Simulation summary

Crystal  Symmetry  System  Functional  Cleavage energy [J/m²]
Ti<sub>2</sub>CTe<sub>2</sub>  I4/mmm, no. 139  freestanding sheet, 2 ML  LDA  0.28
CdTeMoO<sub>6</sub>  P-42<sub>1</sub>m, no. 113  freestanding sheet, 1 ML  PBE+D3(BJ)  0.52
In<sub>3</sub>Se<sub>2</sub>S  Cm, no. 8  freestanding sheet, 2 ML  PET-OMat-S+D3(BJ) (machine-learned potential)  0.32
rhombohedral Sb<sub>2</sub>Se<sub>3</sub>  -  freestanding sheet, 2 ML  r2SCAN+D3(BJ)  0.33
ReSSe  P-1  sheet, 1 layer  PBE+D3(BJ)  0.49
3R-NbS<sub>2</sub>  -  freestanding sheet, 1 ML  rev-vdW-DF2  0.40
α-MoTe<sub>2</sub>  -  freestanding sheet, 2 ML  r2SCAN+rVV10  0.37
ordered SnS<sub>1.5</sub>Se<sub>0.5</sub>  C2/m, no. 12  freestanding sheet, 2 ML  LDA  0.21
MoSTe  Cm  sheet, 3 layers  MACE-MPA-0+D3(BJ) (machine-learned potential)  0.53
ordered In<sub>0.25</sub>Ga<sub>0.75</sub>Se  P2<sub>1</sub>/m, no. 11  freestanding sheet, 1 ML  PET-OMAD-S+D3(BJ) (machine-learned potential)  0.48
MgCdI4  C2/m  sheet, 4 layers  r2SCAN+D4  0.16
VSnS4  C2/m  sheet, 2 layers  rVV10  0.36